Calculated properties

[GFN1-xTB (tight binding)] WC-type vanadium nitride: unit-cell volume (Z = 1) = 15.55 Å³
[revPBE] Nb4SiCN2 in I4/mmm, tetragonal: cell volume V = 203.1 Å³, number of atoms in the cell = 16
[r2SCAN+rVV10] LaPrCl6 in P-6, hexagonal: cell volume (Z = 1) = 207.9 Å³
[PBE+D3(BJ)] Bi3SbTe6 in Cm, monoclinic: cell volume V (20 atoms) = 662.6 Å³
[TM] MgRh5 in P-62m, hexagonal: conventional cell volume (6 atoms) = 84.31 Å³
[DFT (PBEsol)] body-centered cubic lead: unit cell volume = 59.64 Å³, number of atoms in the cell = 2
[MS1] Hg3Te2Cl2 in I2_13, cubic: cell volume V = 885.8 Å³, number of formula units Z = 4
[PET-OMat-S (machine-learned potential)] NaAsS2 in Pm, monoclinic: volume of the conventional unit cell = 93.95 Å³, number of formula units Z = 1